formula; functional; Ru spin moment [Bohr magnetons]
layered perovskite Sr2RuO4; SCAN; 1.07